DFT results

compound	space group	system	method	result
Ag4HfTe4	I-42m	-	hybrid DFT (HSE06)	theoretical band gap 2.29 eV
Sc3Ru3As2P	P-62m	-	DFT (r2SCAN)	elastic constant C11 311 GPa; elastic constant C12 108 GPa; elastic constant C13 103 GPa; elastic constant C33 291 GPa; elastic constant C44 95.7 GPa
BaAu2P4(111) (Fddd)/CuInSe2(103) (I-42d) interface	-	-	r²SCAN+rVV10 with HSE06 band edges	VBO (BaAu2P4 − CuInSe2) 0.337 eV; CBO (BaAu2P4 − CuInSe2) 0.362 eV
Tl3InO6	R-3	-	hybrid DFT (HSE06)	theoretical band gap 0.79 eV
FeB-type YPt	-	(100) slab, Y-terminated, with Pt beneath	DFT (r2SCAN)	surface energy per unit area 1.44 J m⁻²
U2W3Si4	P2_1/c	(001) slab, terminated by half a layer of W, with U beneath	DFT (r2SCAN)	work function φ 3.38 eV
barium selenide	Pm-3m	(111) slab, terminated by half a layer of Se, with Ba beneath	r²SCAN+rVV10	change in distance of the outermost Se atoms from the slab midplane on relaxation -0.03 Å
Ti2BiAs	P6_3/mmc	-	DFT (r2SCAN)	NN Ti–As separation 2.54 Å; NN Ti–Bi separation 2.90 Å
Y3Ni2Be3Si3	Imm2	-	DFT (r2SCAN)	mean atomic volume 15.9 Å3/atom
CuCNH2S2	P2_12_12_1	-	DFT (r2SCAN)	heat of formation -0.14 eV per atom
K4BeP2	R-3m	-	r²SCAN and r²SCAN+rVV10	highest polar LO phonon frequency 900 cm-1
Sc6Fe2Ir	Immm	-	DFT (r2SCAN)	N_3d(E_F) of Sc in states/(eV·Sc atom) 0.80; N_3d(E_F) of Fe in states/(eV·Fe atom) 0.63; N_5d(E_F) of Ir in states/(eV·Ir atom) 0.13